trigonal SbTe2 (space group P-3m1)
functional: r2SCAN+D4
unit cell volume: 96.42 Å³
number of formula units Z: 1

triclinic Sc2CdSeTe3 (space group P1)
functional: GGA-PBEsol
volume of the conventional unit cell: 233.8 Å³
number of atoms in the cell: 7

orthorhombic Mg2LiNaF6 (space group Amm2)
functional: PET-OMat-S (machine-learned potential)
cell volume: 219.9 Å³
number of atoms in the cell: 20

triclinic W4Cu2Li3O16 (space group P1)
functional: r2SCAN+U
volume of the conventional unit cell (Z = 1): 275.0 Å³

monoclinic NbBi2KS6 (space group C2/m)
functional: SevenNet-0 (machine-learned potential)
unit-cell volume (40 atoms): 1072 Å³

monoclinic V2CrNbTa2C4 (space group Pm)
functional: GGA-PBE
volume of the unit cell: 114.6 Å³
number of formula units Z: 1

monoclinic Al3Ga2As5 (space group Cm)
functional: GFN1-xTB (tight binding)
unit cell volume: 451.9 Å³
number of formula units Z: 2

monoclinic Mg4CaSr5Ba6 (space group C2/m)
functional: GGA-PBEsol
cell volume: 1465 Å³
number of formula units Z: 2

BeSi4O9 (space group C2)
functional: HSEsol
unit cell volume (56 atoms): 658.6 Å³

trigonal TcOsBiO6 (space group P-31c)
functional: r²SCAN
volume of the conventional unit cell (18 atoms): 235.1 Å³

Mg6SnPbNF (space group F-43m)
functional: revTPSS
unit-cell volume: 706.8 Å³
number of atoms in the cell: 40

orthorhombic Al2Ga4Au3 (space group Immm)
functional: r²SCAN
cell volume V (18 atoms): 332.5 Å³
volume per atom: 18.47 Å³

hexagonal ordered Ga0.5Al0.5Te (space group P6_3mc)
functional: r2SCAN+rVV10
cell volume (8 atoms): 246.4 Å³
volume per atom: 30.80 Å³

AgBiSnS3 (space group Pmn21)
functional: r²SCAN
unit cell volume: 661.0 Å³
number of atoms in the cell: 24

monoclinic CSi5 (space group P2/m)
functional: LDA
cell volume (12 atoms): 192.6 Å³

monoclinic Sc4YN5 (space group C2/m)
functional: PET-OMat-S (machine-learned potential)
unit cell volume: 243.8 Å³
number of formula units Z: 2